Formula & Space group & Case & Functional & Remark & Result \\
\hline
C7H5FO2 (fluorobenzoic acid) & P2_1/c & - & r²SCAN+rVV10 & - & calculated direct band gap 3.72 eV \\
Co4 Pt1 Zr1 & F-43m & - & r2SCAN & - & formation energy from the elements -0.32 eV/atom \\
Al2 In1 N5 Sc2 & R3m & - & r²SCAN+D3(BJ) & - & lowest optical-branch frequency at the BZ center (negative for an imaginary mode) 110.2 cm⁻¹; mean electronic dielectric constant ε∞ 7.307; directionally averaged long-wavelength refractive index 2.703; double refraction (ne − no) -0.042 \\
Sb1 Sc2 Se1 & R3m & - & mBEEF & - & formation energy from the elements -1.24 eV/atom \\
Mn1 Rb1 S3 Th1 & Cmcm & - & r²SCAN+rVV10 & - & current spin polarization -100 % \\
Mo2 S3 Se5 Ta2 & P3m1 & neutral S on the Mo site (site 1 of 2), calculated in a cell of 36 atoms & r²SCAN+rVV10 & - & average outward relaxation of the first-neighbor shell around the defect 0.132 Å; largest displacement of a host atom 0.221 Å \\
scheelite-type BaWO4 & I41/a & - & HSE06 & - & calculated direct band gap 6.38 eV; calculated fundamental gap including spin–orbit effects 6.29 eV; calculated Eg^dir (with SOC) 6.34 eV \\
Ir5Zn2AlB2 & P4/mbm & - & r2SCAN & - & DOS at EF with SOC 0.24 per eV per atom; cohesive energy with SOC 5.47 eV/atom \\
Co1 Mn1 Rh1 Si1 & F-43m & under biaxial strain of -2% in the (001) plane & MACE-MPA-0 (machine-learned potential) & - & cell volume per atom 12.3 Å^3/atom \\
Mg3Au6In & P21/m & - & r2SCAN & - & partial DOS of Au 5d states at EF per eV and Au atom 0.056; partial DOS of In 5s states at EF per eV and In atom 0.13; partial DOS of In 5p states at EF per eV and In atom 0.35 \\
Pm-3m RuAl(110) on F-43m AlSb(110) & - & - & r²SCAN+rVV10 & this method failed a lab check: work of separation & ideal work of separation 2.51 J/m2 \\
MgRu2Si & Fm-3m & - & r2SCAN & - & Drude plasma energy ħΩ_p 7.45 eV; root-mean-square Fermi velocity 5.95 ×10⁵ m/s; resistivity–mean free path product (ρλ) 5.77 ×10⁻¹⁶ Ω m² \\
B3 Cr1 O9 Sr3 & R-3 & - & r²SCAN+U & - & dNN(B–O) 1.36 Å; dNN(Cr–O) 1.98 Å; dNN(Sr–O) 2.52 Å \\
TiNbAu4 & P4/mmm & - & r2SCAN & - & formation energy from the elements -0.26 eV/atom \\
VPd9Ga2 & P4/mmm & - & r2SCAN & - & net magnetization 0.00 μ_B/atom \\
Cs2 K1 Rb1 Se2 & P-4m2 & - & r2SCAN & - & lowest optical-branch frequency at the BZ center (negative for an imaginary mode) 37.63 cm⁻¹; mean electronic dielectric constant ε∞ 3.202; directionally averaged long-wavelength refractive index 1.790; double refraction (ne − no) 0.000 \\
As1 Li1 Ru1 Zr1 & F-43m & - & PBEsol & without LO-TO splitting & maximum zone-center phonon frequency (no LO-TO splitting) 396 cm⁻¹ \\
In2AlAs2Sb & I-4m2 & at 3 GPa & PET-MAD-S 1.6 (machine-learned potential) & - & cell volume per atom 27.0 Å^3/atom \\
Nb3 S2 & I4/mmm & - & rVV10 & - & cell volume per atom 18.2 Å^3/atom \\
SrAs3 (strontium triarsenide) & C2/m & (11-1) face, outermost layer As, subsurface As and As and, on the other side, outermost layer Sr, subsurface As & r²SCAN+rVV10 & - & mean surface excess energy per unit area 0.77 J/m2; azimuthally averaged mean surface stress (tensile > 0) 0.8 N/m \\
O5 Pd2 Y2 & P4_2/m & - & r2SCAN & - & average QTAIM charge of Y 2.23 e; average QTAIM charge of Pd 0.78 e; average QTAIM charge of O -1.20 e \\
Y3BiTa2O12 & P2/c & - & PBEsol & - & calculated Eg 1.48 eV \\
VPd2/ZnO(10-10) Schottky junction & - & - & r²SCAN with HSE06 band edges & this method failed its lab check & electron injection barrier 0.08 eV; hole injection barrier 2.42 eV \\
In1 O8 Pd6 & Fm-3m & - & r2SCAN & - & unscreened free-electron (Drude) plasma energy 1.59 eV; lowest-energy plasmon 8.98 eV; interband transition threshold 0.34 eV; αs (opaque sample) 74 %; luminous transmittance T_lum for a 10 nm thin film 48 %; average interband dielectric loss factor ε″ over the 800–2500 nm band 1.1 \\
NbRh2Cu3Al2 & P3m1 & - & SevenNet-0 (machine-learned potential) & - & Hill shear modulus 25.10 GPa; modulus of elasticity (Hill average) 71.83 GPa; C11 210.0 GPa; C12 169.0 GPa; C13 133.4 GPa; C33 274.4 GPa \\
Rh2SbTe6 & P-31c & no spin & r²SCAN+rVV10 & - & volumetric mass density 7.68 g/cm3; atomisation energy per atom 3.62 eV/atom; Fermi-level density of states 0.327 per eV per atom \\
Ag1 Sc1 Te2 & P-42_1m & - & strained cells' stresses (r²SCAN) & - & longitudinal elastic stiffness given to AMSET 83 GPa \\
Ga1 Mg1 Ni1 Sc1 & F-43m & - & r2SCAN & - & absorptive part of the interband relative permittivity at 3 eV 13; absorptive part of the interband relative permittivity at 5 eV 6.9 \\
Cs1 S2 Sb1 & R3m & - & PBEsol & without LO-TO splitting & maximum zone-center phonon frequency (no LO-TO splitting) 250 cm⁻¹ \\
Al1 Ca2 O6 Sb1 & P2_1/c & - & r2SCAN & - & specific heat capacity at constant volume cV (T = 298 K) 0.576 J/(g K) \\
Fe1 Nb2 & P-3m1 & - & r2SCAN & - & maximum on-site magnetic moment 2.17 μB; saturation magnetisation μ_0M_s 0.00 T; absolute DOS spin polarization at EF 0.00 %; energy change from FM to the most stable non-FM ordering -8 meV per magnetic atom \\
C10H8CoN6O4S2 & P-1 & - & r²SCAN+rVV10 & - & AFM ordering temperature (TN) 25 K; TMF 58 K; Curie–Weiss temperature -58 K; magnon bandwidth 10 meV \\